DFT results

r2SCAN+rVV10 gives RhLa2 (P-3m1) a unit cell volume of 98.82 Å³, a number of atoms in the cell of 3 and a volume per atom of 32.94 Å³.